Within r2SCAN+rVV10, cubic YPt2 (100)/trigonal SrMg2As2 (0001) is found to have a shortest distance across of 2.46 Å and an interface dipole of 0.66 eV. Within r2SCAN+rVV10, hexagonal Tl (10-11)/monoclinic LaVO4 (010) is found to have a shortest distance across of 2.79 Å and an interface dipole of -0.17 eV. Within r2SCAN+rVV10, Pm-3m HoRh(110) on Fm-3m GeTe(110) is found to have a shortest distance across of 2.46 Å and an interface dipole of -0.96 eV. Within r2SCAN+rVV10, Cmcm HfSi2(010) on P63mc AlN(11-20) is found to have a shortest distance across of 2.14 Å.